First-principles data

hafnium zirconium vanadium selenide (HfZrVSe6) (space group P3m1)
functional: DFT-PBEsol
remark: another spin order may be lower
magnetic moment: 1.11 μB per formula unit

samarium cobalt germanide (SmCo2Ge2) (space group I4/mmm)
functional: DFT-HSE06
remark: other calculations of this phase find no net moment
magnetic moment: 5.87 μB per formula unit

manganese bismuth telluride (space group R-3m)
functional: r2SCAN+rVV10
magnetic moment: 0.00 μB per formula unit

MnCu2Ga intermetallic (space group F-43m)
functional: DFT (LDA)
remark: another spin order may be lower
magnetic moment: 3.01 μB per formula unit

CrB2O6 (space group I-42m)
functional: DFT-r2SCAN
magnetic moment: 0.00 μB per formula unit

AsSeBr (space group P21/c)
functional: r2SCAN+rVV10
magnetic moment: 0.00 μB per formula unit

BaCuZn2 (space group Cmcm)
functional: DFT-r2SCAN
magnetic moment: 0.00 μB per formula unit

Ba2CoB2O6 (space group R-3m)
functional: HSEsol
remark: another spin order may be lower
magnetic moment: 3.00 μB per formula unit

Y(SH)2Cl (space group P21/m)
functional: r2SCAN+rVV10
magnetic moment: 0.00 μB per formula unit

Na2LiNbO4 (space group P2/c)
functional: DFT-r2SCAN
magnetic moment: 0.00 μB per formula unit

titanium tin vanadium sulfide (TiSnVS6) (space group P-31c)
functional: DFT-HSE06
remark: another spin order may be lower
magnetic moment: 1.03 μB per formula unit

TbNi4Au intermetallic (space group F-43m)
functional: DFT-r2SCAN
remark: 4f moments left out
magnetic moment: 1.34 μB per formula unit

Cr4Al11 intermetallic (space group P-1)
functional: rSCAN
remark: other calculations of this phase find no net moment
magnetic moment: 5.00 μB per formula unit

yttrium neptunium chloride (YNpCl6) (space group C2)
functional: r2SCAN+rVV10
magnetic moment: 4.0 μB per formula unit

Ti4Al2Te (space group P4/nmm)
functional: DFT-r2SCAN
magnetic moment: 0.00 μB per formula unit

magnesium hydride (space group R3)
functional: DFT-r2SCAN
magnetic moment: 0.00 μB per formula unit

TaBeAl intermetallic (space group P63/mmc)
functional: DFT-r2SCAN
magnetic moment: 0.00 μB per formula unit

LiHf7Si7Te7 (space group P2/c)
functional: DFT-r2SCAN
magnetic moment: 0.00 μB per formula unit

Ta2O2(Se2O5)(SeO3)2 (space group Pc)
functional: r2SCAN+rVV10
magnetic moment: 0.00 μB per formula unit

rubidium vanadium rhodium arsenide (Rb2VRh3As4) (space group Cmme)
functional: r2SCAN+rVV10
remark: the magnetic order is undecided
magnetic moment: 0.00 μB per formula unit

ZrNi3 intermetallic (space group R-3m)
functional: DFT-PBE
magnetic moment: 0.00 μB per formula unit

Cs2FeIF6 (space group P4/m)
functional: r2SCAN+U
magnetic moment: 0.00 μB per formula unit

K2OsSbO6 (space group Imma)
functional: DFT-r2SCAN
magnetic moment: 0.00 μB per formula unit

Ca3NTe (space group Pm-3m)
functional: DFT-PBE
magnetic moment: 0.00 μB per formula unit